Calculated properties

At the r²SCAN level, CdTcO4I (C2/m) shows an electron effective mass m* of 5.20 m_0. According to r²SCAN, orthorhombic CaZrS3 (calcium zirconium sulfide) (Pnma) has an electron effective mass m* of 1.60 m_0. At the AM05 level, monoclinic C6H3Cl2NO2 (P2_1/m) (external pressure of 2 GPa) shows an electron effective mass m* of 2.14 m_0. According to r2SCAN+rVV10, orthorhombic Rb2USe3S (Immm) has an electron effective mass m* of 2.40 m_0. According to r²SCAN, cubic Mg2AlNbO6 (magnesium aluminum niobium oxide) (Fm-3m) has an electron effective mass m* of 0.35 m_0. At the r2SCAN+rVV10 level, triclinic C18H20N4O8 (P-1) shows an electron effective mass m* of 6.10 m_0. At the mBJ level, TlYbO2 (R-3m) shows an electron effective mass m* of 0.53 m_0. According to r2SCAN+rVV10, triclinic C2S7Cl6 (P-1) has an electron effective mass m* of 3.40 m_0.